Computed values

Crystal; Space group; Theory; Average linear thermal expansion coefficient at 300 K [10⁻⁶/K]; Mean Gruneisen parameter ⟨γ⟩ (300 K); Heat capacity at constant pressure (300 K) [J/(mol K)]; Entropy (298.15 K) [J/(mol K)]
TiNb; Pm-3m; PBEsol; 12.55; 2.189; 51.82; 81.20